Simulation summary

trigonal InNi₃Co₂ [#156] / DFT (r2SCAN) / unit cell volume (Z = 3): 229.0 Å³
cubic IrPd₂Ti [#225] / DFT (PBEsol) / unit cell volume: 235.9 Å³ / number of atoms in the cell: 16
tetragonal NaLiO₂ [#123] / MACE-MPA-0 (machine-learned potential) / unit cell volume: 45.10 Å³ / number of formula units Z: 1
Ga4Se3S [P3m1] / PET-OMat-S+D3(BJ) (machine-learned potential) / unit cell volume: 190.3 Å³ / number of atoms in the cell: 8